Task: estimate the r²SCAN result for NaBa$_{3}$SbO$_{6}$ (R$\bar{3}$c).
Answer: valence-band separation E$_{v1}$ − E$_{v2}$ 0.00 eV

Task: estimate the r2SCAN+rVV10 result for C$_{13}$H$_{11}$N$_{3}$O$_{2}$ (P$\bar{1}$).
Answer: valence-band separation E$_{v1}$ − E$_{v2}$ 0.27 eV

Q: What does r2SCAN+rVV10 give for Fr$_{2}$TlAsCl$_{6}$ (Fm$\bar{3}$m)?
A: The valence-band separation E$_{v1}$ − E$_{v2}$ is 2.43 eV.

Task: estimate the r2SCAN+rVV10 result for Ba$_{4}$As$_{2}$Se (Fd$\bar{3}$m).
Answer: valence-band separation E$_{v1}$ − E$_{v2}$ 0.00 eV

Task: estimate the r²SCAN result for Mg$_{3}$AsN (P4/mbm).
Answer: valence-band separation E$_{v1}$ − E$_{v2}$ 0.00 eV

Task: estimate the r2SCAN+rVV10 result for CsErGeTe$_{3}$ (P2$_{1}$/m).
Answer: valence-band separation E$_{v1}$ − E$_{v2}$ 0.00 eV

Task: estimate the r²SCAN result for PZT 40/60 (Pmm2).
Answer: valence-band separation E$_{v1}$ − E$_{v2}$ 0.16 eV

Task: estimate the r2SCAN+rVV10 result for K$_{2}$NaErCl$_{6}$ (P2$_{1}$/c).
Answer: valence-band separation E$_{v1}$ − E$_{v2}$ 0.00 eV

Task: estimate the r2SCAN+rVV10 result for Ge2TeS2 (Cc).
Answer: valence-band separation E$_{v1}$ − E$_{v2}$ 0.16 eV

Task: estimate the r2SCAN+rVV10 result for CsPbInBr$_{6}$ (P312).
Answer: valence-band separation E$_{v1}$ − E$_{v2}$ 0.49 eV

Task: estimate the r²SCAN result for SrVAsO$_{6}$ (P$\bar{3}$1c).
Answer: valence-band separation E$_{v1}$ − E$_{v2}$ 0.00 eV

Q: What does r²SCAN give for CsPmCr$_{2}$O$_{8}$ (P$\bar{3}$m1)?
A: The valence-band separation E$_{v1}$ − E$_{v2}$ is 0.03 eV.

Task: estimate the r2SCAN+rVV10 result for C$_{8}$H$_{16}$O$_{4}$ (I4).
Answer: valence-band separation E$_{v1}$ − E$_{v2}$ 0.07 eV

Q: What does r²SCAN give for YSiF$_{7}$ (P2$_{1}$/c)?
A: The valence-band separation E$_{v1}$ − E$_{v2}$ is 0.00 eV.

Task: estimate the r²SCAN result for Rb$_{2}$CdH$_{4}$ (Pnma).
Answer: valence-band separation E$_{v1}$ − E$_{v2}$ 0.00 eV

Q: What does r2SCAN+rVV10 give for Cs6PbS4 (P63mc)?
A: The valence-band separation E$_{v1}$ − E$_{v2}$ is 0.00 eV.

Q: What does r²SCAN give for Ba$_{7}$H$_{12}$F$_{2}$ (P$\bar{6}$)?
A: The valence-band separation E$_{v1}$ − E$_{v2}$ is 0.00 eV.

Task: estimate the r²SCAN result for FrNb3O10Sr2 (P4/mmm, No. 123).
Answer: valence-band separation E$_{v1}$ − E$_{v2}$ 0.00 eV

Q: What does r²SCAN give for SrGaNbO$_{5}$ (C2/c)?
A: The valence-band separation E$_{v1}$ − E$_{v2}$ is 0.09 eV.

Q: What does r2SCAN+rVV10 give for Cs$_{3}$TbAc$_{2}$Se$_{6}$ (C2/m)?
A: The valence-band separation E$_{v1}$ − E$_{v2}$ is 0.00 eV.

Task: estimate the r²SCAN result for MgB$_{9}$N (R$\bar{3}$m).
Answer: valence-band separation E$_{v1}$ − E$_{v2}$ 0.61 eV

Task: estimate the r²SCAN result for calcium orthotellurate (R$\bar{3}$).
Answer: valence-band separation E$_{v1}$ − E$_{v2}$ 0.12 eV

Task: estimate the r²SCAN result for AgGeInS4 (I-4, No. 82).
Answer: valence-band separation E$_{v1}$ − E$_{v2}$ 0.14 eV

Task: estimate the r²SCAN result for Pb$_{2}$TiO(SeO$_{3}$)$_{2}$ClF (P2$_{1}$).
Answer: valence-band separation E$_{v1}$ − E$_{v2}$ 0.00 eV

Task: estimate the r²SCAN result for Ba$_{2}$P$_{6}$O$_{17}$ (P2$_{1}$/c).
Answer: valence-band separation E$_{v1}$ − E$_{v2}$ 0.00 eV

Task: estimate the r2SCAN+rVV10 result for C12H20Cl2N2O2Pd (P21).
Answer: valence-band separation E$_{v1}$ − E$_{v2}$ 0.00 eV

Task: estimate the r2SCAN+rVV10 result for C$_{22}$H$_{24}$N$_{2}$O$_{6}$ (P$\bar{1}$).
Answer: valence-band separation E$_{v1}$ − E$_{v2}$ 0.99 eV

Q: What does r²SCAN give for Ca$_{4}$Bi$_{6}$O$_{13}$ (Amm2)?
A: The valence-band separation E$_{v1}$ − E$_{v2}$ is 0.25 eV.

Task: estimate the r2SCAN+rVV10 result for HgZrI$_{2}$ (R3m).
Answer: valence-band separation E$_{v1}$ − E$_{v2}$ 1.78 eV

Task: estimate the r²SCAN result for Ca$_{2}$BiGaO$_{6}$ (P2$_{1}$/c).
Answer: valence-band separation E$_{v1}$ − E$_{v2}$ 0.00 eV

Task: estimate the r2SCAN+rVV10 result for ScSbSe$_{3}$ (R3m).
Answer: valence-band separation E$_{v1}$ − E$_{v2}$ 0.82 eV

Q: What does r²SCAN give for LiTiO(AsO4) (Pnma)?
A: The valence-band separation E$_{v1}$ − E$_{v2}$ is 0.00 eV.